With r²SCAN+rVV10, we obtain for Mg4HgCd2ZnSb16 in P1 a density of 5.73 g/cm³, an energy above competing phases of 44 meV/atom and a cohesive energy of 2.49 eV/atom. With r2SCAN meta-GGA, we obtain for tetragonal Ba2CuAu3Al4 in P-4m2 a density of 7.73 g/cm³. With r²SCAN+rVV10, we obtain for amorphous Zr0.61Ti0.2La0.12Hf0.07O1.94 (remark: a learned potential made the glass) a density of 5.558 g/cm³, a Young's modulus of 129.313 GPa, a mean coordination of the cations of 6.422, a mean bond length of 2.146 Å and a formation energy of -3.620 eV/atom. Calculations on orthorhombic La7Pb3O2 in Cmmm with r2SCAN meta-GGA yield a density of 8.22 g/cm³, an energy above competing phases of 66 meV/atom, a cohesive energy of 4.94 eV/atom and a states at Fermi level of 0.72 per eV per atom. Calculations on Ag2CdZn3Ga2S8 in P1 with r2SCAN meta-GGA yield a density of 4.50 g/cm³, an energy above competing phases of 8 meV/atom and a cohesive energy of 3.31 eV/atom. Calculations on zinc-blende gallium nitride in F-43m ((001) biaxial strain, ε = -0.8%) with r2SCAN meta-GGA yield a density of 6.123 g/cm³, a mean distance to the nearest neighbour of 1.947 Å, a shortest distance from Ga to its first shell of neighbours of 1.947 Å, a longest distance from Ga to its first shell of neighbours of 1.947 Å and a strain normal to the (001) plane of 0.870 %. In the lab, unstrained GaN (zincblende, F-43m) shows a density of 6.095 g/cm³. With r2SCAN meta-GGA, we obtain for CaTi2F10 in C2 a density of 2.65 g/cm³. With HSE06 hybrid DFT, we obtain for Sc3InGa2N6 in Pmmm a density of 5.961 g/cm³, a mean distance to the nearest neighbour of 2.178 Å, a lattice constant a of 3.125 Å, a lattice constant b of 4.479 Å, a lattice constant c of 9.416 Å and a mean distance from the Ga site to its 6 nearest neighbours of 2.186 Å. Calculations on orthorhombic CuGaSiP3 in Pnnm (non-spin-polarized) with r²SCAN+rVV10 yield a density of 3.84 g/cm³, a cohesive energy of 4.04 eV/atom and a states at Fermi level of 0.106 per eV per atom. With r²SCAN+U, we obtain for uvarovite (Ca3Cr2Si3O12) a density of 3.84 g/cm³ and an energy above competing phases of -31 meV/atom. When Ca3Cr2Si3O12 (Ia-3d) is measured, the density is 3.9 g/cm³ (uvarovite, 298 K). With r2SCAN meta-GGA, we obtain for IrSiP in Pmn21 a density of 9.16 g/cm³, an energy above competing phases of 82 meV/atom and a cohesive energy of 5.70 eV/atom. With r2SCAN meta-GGA, we obtain for tetragonal RbInTe2 in I4/mcm a density of 5.05 g/cm³, an energy above competing phases of -65 meV/atom and a cohesive energy of 2.82 eV/atom.